Simulation summary

compound & symmetry & system & method & volume [Å³ per atom] \\
\hline
Ag$_2$TlCsCl$_4$ & I222, no. 23 & - & r2SCAN+rVV10 & 30 \\
Ti2CaBaO6 & Amm2, No. 38 & - & r2SCAN & 12 \\
B$_2$NP & I$\bar{4}$2d, no. 122 & at a pressure of 1.5 GPa & PBEsol & 8 \\
Lu4Os7Ge6 & Im-3m & - & r2SCAN & 17 \\